Simulation summary

Compound; Symmetry; Case; Method; Formation energy at the VBM for charge state -1 [eV]
cubic Sc2O3; Ia-3; interstitial Ta, in the growth that favours it most; r2SCAN with HSE06 band edges; 11.07